formula & space group & functional & result \\
\hline
Pb$_{2}$Hg$_{2}$SSe$_{3}$ & Pm, No. 6 & PET-OMat-S (machine-learned potential) & unit-cell volume (8 atoms) 241.9 Å³ \\
BaAcGaO4 & I4mm & r²SCAN+D3(BJ) & unit cell volume (Z = 2) 203.0 Å³ \\
YbAgBi & P6$_{3}$mc, No. 186 & r²SCAN+rVV10 & volume of the conventional unit cell (6 atoms) 152.6 Å³; volume per atom 25.43 Å³ \\
Ag$_{2}$TlPO$_{4}$ & I$\bar{4}$2m, No. 121 & HSEsol & conventional cell volume (Z = 2) 232.4 Å³ \\
Sn$_{5}$CdO$_{6}$ & P4mm, No. 99 & PBE+D3(BJ) & unit-cell volume 211.4 Å³; number of formula units Z 1 \\
PbSiCSn & P3m1, No. 156 & PBEsol & unit cell volume (4 atoms) 86.44 Å³ \\
η′-Cu$_{6}$Sn$_{5}$ & - & PBEsol & cell volume V (Z = 4) 764.3 Å³ \\
Ba$_{2}$SnPb$_{3}$O$_{6}$ & P1, No. 1 & BEEF-vdW & volume of the conventional unit cell (12 atoms) 280.4 Å³ \\
YScO$_{2}$(O$_{2}$) & Cm, No. 8 & r²SCAN+rVV10 & cell volume (12 atoms) 139.7 Å³; volume per atom 11.64 Å³ \\
CdZn4Se5 & I-4m2 & PBE+D3 & conventional cell volume 480.6 Å³; number of formula units Z 2 \\
HoScNi & Pnma & r2SCAN & unit cell volume (Z = 4) 246.4 Å³ \\
MgMn$_{2}$(PO$_{4}$)$_{2}$ & P$\bar{1}$, No. 2 & r²SCAN+U & cell volume V (13 atoms) 157.0 Å³ \\
Sr$_{3}$NiScO$_{6}$ & C2/c, No. 15 & r²SCAN+U & unit cell volume 583.0 Å³; number of atoms in the cell 44 \\
Mg$_{2}$HgZn$_{2}$Te$_{5}$ & I$\bar{4}$m2, No. 119 & PET-MAD-S 1.6+D3(BJ) (machine-learned potential) & volume of the conventional unit cell (20 atoms) 625.0 Å³ \\
Ca$_{3}$Co$_{2}$O$_{5}$ & C2/m, No. 12 & r²SCAN+U & volume of the conventional unit cell (Z = 2) 240.0 Å³; volume per atom 12.00 Å³ \\
WN & Pnma & MS0 & unit cell volume (8 atoms) 80.41 Å³; volume per atom 10.05 Å³ \\
TiTa2C2 & Immm & WC & unit-cell volume (10 atoms) 125.5 Å³; volume per atom 12.55 Å³ \\
Hf$_{2}$Au$_{2}$N & P$\bar{3}$m1, No. 164 & r2SCAN & conventional cell volume 82.20 Å³; number of formula units Z 1; volume per atom 16.44 Å³ \\
CsCaBi & P4/nmm, No. 129 & r²SCAN+rVV10 & volume of the unit cell 266.5 Å³; number of formula units Z 2 \\
CsKPdH$_{2}$ & I4mm, No. 107 & PBEsol & unit cell volume 230.6 Å³; number of atoms in the cell 10 \\
LiIn$_{3}$Cl$_{4}$ & Pmn2$_{1}$, No. 31 & r²SCAN+rVV10 & volume of the unit cell (16 atoms) 420.2 Å³ \\
HfGeO$_{4}$ & P$\bar{4}$m2, No. 115 & PET-OMat-S (machine-learned potential) & volume of the unit cell 65.28 Å³; number of atoms in the cell 6 \\
ZnInGaO$_{4}$ & R3m, No. 160 & PBE & volume of the conventional unit cell (hexagonal axes, 21 atoms) 254.7 Å³ \\
V$_{5}$Te$_{2}$ & I4/mmm, No. 139 & HSE06+D3(BJ) & volume of the unit cell (14 atoms) 220.8 Å³; volume per atom 15.77 Å³ \\
Zr2GeO6 & P321 & r2SCAN & volume of the conventional unit cell (Z = 3) 309.7 Å³ \\
LuTa$_{3}$O$_{9}$ & P2$_{1}$/m, No. 11 & PBEsol & volume of the unit cell 314.9 Å³; number of formula units Z 2 \\
Sc$_{3}$Te$_{4}$ & C2/m, No. 12 & r2SCAN & cell volume (Z = 2) 407.1 Å³; volume per atom 29.08 Å³ \\
Rb$_{2}$AlF$_{5}$ & P4/mmm, No. 123 & r²SCAN+rVV10 & volume of the conventional unit cell (Z = 1) 140.5 Å³ \\
PbHgSe$_{2}$ & Pmc2$_{1}$, No. 26 & PBEsol & cell volume (Z = 2) 258.1 Å³; volume per atom 32.26 Å³ \\
Nb$_{4}$Ru$_{5}$Ag & C2/m, No. 12 & r2SCAN & unit-cell volume 315.1 Å³; number of atoms in the cell 20 \\
Nb$_{2}$FeIn & P4/mmm, No. 123 & r2SCAN & unit-cell volume 68.36 Å³; number of atoms in the cell 4 \\
Pb$_{3}$Si$_{5}$ & Cm, No. 8 & MACE-MPA-0 (machine-learned potential) & conventional cell volume (16 atoms) 439.8 Å³; volume per atom 27.49 Å³ \\